Computed values

F6 Mg1 Mo1 [R-3], neutral V<sub>Mg</sub> defect, 32-atom cell by PBEsol → average outward relaxation of the first-neighbor shell around the defect 0.148 Å, maximum atomic displacement in the host lattice 0.236 Å
Al6 Ga1 N3 P4 [R3m], neutral Ga<sub>Al</sub> defect (site 5 of 6), 42-atom cell by r²SCAN → average outward relaxation of the first-neighbor shell around the defect 0.000 Å, maximum atomic displacement in the host lattice 0.010 Å
ordered Mg<sub>0.25</sub>Cd<sub>0.75</sub>Se [P3m1], neutral V<sub>Cd</sub> defect (site 3 of 3), 32-atom cell by r²SCAN → average outward relaxation of the first-neighbor shell around the defect -0.141 Å, maximum atomic displacement in the host lattice 0.267 Å
Ag1 In3 Ti12 [P4/mmm], neutral V<sub>Ti</sub> defect (site 1 of 5), 32-atom cell by r²SCAN → average outward relaxation of the first-neighbor shell around the defect -0.032 Å, maximum atomic displacement in the host lattice 0.160 Å
Hg2 Mg1 Te5 Zn2 [Cm], neutral Hg<sub>Zn</sub> defect (site 1 of 2), 30-atom cell by r²SCAN → average outward relaxation of the first-neighbor shell around the defect 0.153 Å, maximum atomic displacement in the host lattice 0.190 Å
N1 Ti3 [P6<sub>3</sub>22], neutral V<sub>Ti</sub> defect, 24-atom cell by r²SCAN → average outward relaxation of the first-neighbor shell around the defect 0.013 Å, maximum atomic displacement in the host lattice 0.114 Å
Bi1 Mn1 Pd6 [P4/mmm], neutral V<sub>Bi</sub> defect, 32-atom cell by r²SCAN → average outward relaxation of the first-neighbor shell around the defect -0.059 Å, maximum atomic displacement in the host lattice 0.115 Å
Ag12 In1 Sn3 [P4/mmm], neutral V<sub>Ag</sub> defect (site 2 of 5), 32-atom cell by r²SCAN → average outward relaxation of the first-neighbor shell around the defect -0.027 Å, maximum atomic displacement in the host lattice 0.046 Å
Ga6 Se5 Te1 [P3m1], neutral V<sub>Se</sub> defect (site 3 of 5), 36-atom cell by r2SCAN+D3(BJ) → average outward relaxation of the first-neighbor shell around the defect -0.291 Å, maximum atomic displacement in the host lattice 0.291 Å
ordered Hf<sub>0.625</sub>Zr<sub>0.375</sub>C [P3m1], neutral V<sub>Zr</sub> defect (site 2 of 3), 48-atom cell by r²SCAN → average outward relaxation of the first-neighbor shell around the defect 0.047 Å, maximum atomic displacement in the host lattice 0.083 Å
Cr1 Ir5 Mo2 [Amm2], neutral V<sub>Ir</sub> defect (site 3 of 3), 32-atom cell by r²SCAN → average outward relaxation of the first-neighbor shell around the defect -0.024 Å, maximum atomic displacement in the host lattice 0.068 Å